Simulation summary

In3SI7 (P3m1) was studied in r2SCAN+rVV10, where its volume equals 36 Å^3/atom.
IrO$_5$Sc$_2$ (P$\bar{1}$) was studied in DFT (r2SCAN), where its volume equals 12 Å^3/atom.